Q: What does r2SCAN meta-GGA give for tetragonal C4 O1 Zr8 (P4̄m2)?
A: The specific heat at 300 K is 0.346 J/(g K) and the electrons part of heat capacity is 4 J/(mol K).

Task: estimate the PBEsol+DMFT result for hexagonal Ni3 P1 (P6₃22).
Answer: electronic heat capacity coefficient γ 4.856 mJ/(mol K²)
In experiments on Ni3 P1 (I-4), the Sommerfeld coefficient is 5.76 mJ/(mol K²) (single crystal).

Q: What does r2SCAN meta-GGA give for Pd4CuGaP (P4/mmm)?
A: The energy above hull is 23 meV/atom, the cohesive energy is 4.27 eV/atom, the states at Fermi level is 0.35 per eV per atom, the unenhanced Sommerfeld coefficient is 5.74 mJ/(mol K²) and the density is 9.74 g/cm³.

Q: What does r2SCAN meta-GGA give for orthorhombic Ga1 In6 Sn5 (Immm)?
A: The energy above hull is 94 meV/atom, the cohesive energy is 2.70 eV/atom, the states at Fermi level is 0.40 per eV per atom, the unenhanced Sommerfeld coefficient is 11.3 mJ/(mol K²), the density is 7.00 g/cm³ and the formation energy with spin-orbit coupling is 0.095 eV/atom.